First-principles data

r²SCAN+rVV10 predicts that anti-K2NiF4-type Ca4As2O has a unit cell volume of 313.2 Å³ and a number of formula units Z of 2.